Mn3Cu (Pmmn) / PBEsol (remark: doubtful; another spin order may be lower) / total spin moment: 0.90 μB/formula unit
monoclinic cesium potassium iron sulfide Cs2KFe2S4 (C2/m) / r²SCAN / magnetic moment: 0.00 μB per formula unit
tetragonal intermetallic NbFeIr2 (P4/mmm) / PBEsol (remark: other calculations of this phase find no net moment) / net magnetic moment: 0.96 μB per formula unit
hexagonal KTa3MoSi8N16 (P-6m2) / r²SCAN / net magnetic moment: 0.00 μB/formula unit
tetragonal yttrium manganese indium carbide Y2MnInC (P4/mmm) / r²SCAN / total magnetic moment per formula unit: 0.00 μB
rhombohedral potassium bismuth hafnium sulfide K3Bi3HfS8 (R-3m) / r2SCAN+rVV10 / total spin moment per formula unit: 0.00 μB
orthorhombic CuGeO3 / r2SCAN+D3 (remark: in its own antiferromagnetic order) / total magnetic moment: 0.00 μB per formula unit
Co4NiIn5 (P4/mmm) / HSE06 (remark: other calculations of this phase find no net moment) / magnetic moment per formula unit: 5.96 μB
Hf3Te5 (P-1) / r2SCAN+rVV10 / total spin moment: 0.00 μB per formula unit
tetragonal intermetallic Rh2Cu3 (I4/mmm) / TASK (remark: doubtful; another spin order may be lower) / magnetic moment: 1.67 μB per formula unit
Ni6AlSi (P4/mmm) / r²SCAN / magnetic moment: 1.23 μB per formula unit
orthorhombic thallium yttrium fluoride TlYF6 (Amm2) / HSE06 / magnetic moment per formula unit: 0.00 μB
Cs2RbCrF6 (Fm-3m) / PBE+U / total spin moment per formula unit: 3.0 μB
tetragonal intermetallic MnCo2Pd (P4mm) / r²SCAN (remark: doubtful: it relaxed to a cell whose proportions differ from the given one's by over 8%; another spin order may be lower) / total magnetic moment per formula unit: 8.05 μB
orthorhombic ZnGeP2 (Pna21) / r²SCAN / magnetic moment: 0.00 μB/formula unit
rhombohedral lanthanum silver sulfide LaAg3S3 (R-3) / HSE06 / total spin moment: 0.00 μB/formula unit